Simulation summary

With r2SCAN meta-GGA, we obtain for Ba2Ag3Au4In (space group No. 115) a formation energy from the elements of -0.45 eV/atom. Calculations on KNa3WO5 (space group C2/m) with r2SCAN+rVV10 yield a calculated Eg of 4.25 eV. With r2SCAN+U+rVV10, we obtain for Fr3V2Br9 (space group No. 194) a mean vibrational wavenumber of the Fr sublattice of 43 1/cm, a mean vibrational wavenumber of the V sublattice of 216 1/cm and a mean vibrational wavenumber of the Br sublattice of 102 1/cm. Calculations on CoPtCl6 (space group No. 15) with r2SCAN+U+rVV10 yield an E_above_hull of 0.0 meV per atom, a calculated density of 4.29 g/cm^3 and a formation enthalpy with spin-orbit coupling of -0.805 eV/atom.